Calculated properties

crystal, symmetry, case, method, remark, E_surf [J m⁻²]
Bi₃O₁₅PaTh₄(112̄0) slab, R3m, -, r²SCAN, -, 0.84
Rh₃S₂SnTl(0001) slab, R3̄m, -, r²SCAN+rVV10, may be polar, 0.92
ordered In₀.₅Al₀.₅Te(0001) slab, R3m, -, r²SCAN+rVV10, -, 0.13
ordered InP₀.₂As₀.₈(100) slab, I4/mmm, slab thickness = 7.9 Å, MS0, doubtful: it includes the strain energy of another functional's geometry, 0.52
SrS₂ (strontium disulfide), I4/mcm, "(101)-oriented surface, outermost layer half a plane of Sr, subsurface S", r²SCAN, -, 0.75
Br₄₀Hg₇SrTl₂₄(103) slab, I4̄m2, -, r²SCAN, perhaps lowered by a distortion, 0.12
In₂O₅Sr₂(201̄) slab, C2/m, "outermost layer half a plane of O, subsurface Sr", r²SCAN, -, 0.85
Si7O4N2, P21, (101) surface, r²SCAN, may be polar, 1.70
Mg₂S₂SeZn(100) slab, Cmc2₁, slab thickness = 11.9 Å, HSE06, -, 0.57
Fe₃RhSi₄(011̄2) slab, R3, -, r²SCAN, -, 1.85
C₂N₂Ti₃V(010) slab, Cm, slab thickness = 7.4 Å, GGA-PBEsol, -, 3.27
D03 Fe₃Ge(110) slab, -, slab thickness = 4.0 Å, PET-OMat-S (machine-learned potential), -, 1.67
DyCo(CN)₆ (dysprosium hexacyanocobaltate), P6₃/mmc, "(101̄0)-oriented surface, outermost layer 2 N, subsurface Dy", r²SCAN, -, 0.69
GaMnRh₂(110) slab, Fm3̄m, slab thickness = 10.6 Å, GGA-PBEsol, -, 2.15
HgK₃Pd₈(101̄1) slab, P6₃/mmc, -, r²SCAN, -, 0.85
Hf₂InNb(110) slab, Cmcm, -, r²SCAN, -, 1.66